{"formula": "Pnma GeS (100) covered by R-3m PtCoO2 (0001)", "xc": "r2SCAN+rVV10", "remark": "this method failed a lab check: work of separation", "work of separation (WoS) [J/m^2]": 3.18}
{"formula": "Ag5HgSbO6", "sg": "P-31c", "xc": "DFT (r2SCAN)", "reflectivity at 450 nm [%]": 24, "reflectivity at 550 nm [%]": 24, "reflectivity at 633 nm [%]": 23, "reflectivity at 650 nm [%]": 24}